Calculated properties

formula  theory  interfacial energy [J/m^2]
Os on ZnTe(001)  r2SCAN meta-GGA  2.13
Sc3In deposited on InAlAs2 (001)  r2SCAN meta-GGA  -1.18
HfSi on β-Ga2O3(001)  r2SCAN meta-GGA  -1.73
Ti3Sb on F-terminated diamond(110)  r2SCAN meta-GGA  -3.75
lutetium deposited on InAlP2 (001)  r2SCAN meta-GGA  -2.38
Hf2Cu deposited on gallium nitride (0001)  r2SCAN meta-GGA  -1.25
V3Si on InAlAs2(110)  r2SCAN meta-GGA  1.00
Y2Au deposited on Ga2AsP (110)  r2SCAN meta-GGA  -1.78
CaSi on Si(001), with segregated W  r2SCAN meta-GGA  0.70
C49-TiSi2 on CdS(0001)  r2SCAN meta-GGA  -0.30
palladium monosilicide deposited on cadmium sulfide (10-10)  r2SCAN meta-GGA  0.86
Ti3Ir on ZnO(10-10)  r2SCAN meta-GGA  -2.82